Simulation summary

compound & functional & remark & computed gate dielectric bandgap [eV] \\
\hline
amorphous Sr0.5Ti0.5O0.91N0.39/GaN insulator-semiconductor interface & dielectric-dependent PBE0 & a learned potential made the glass & 4.151 \\
amorphous B2O3 on 4H-SiC & dielectric-dependent PBE0 & a learned potential made the glass & 10.384 \\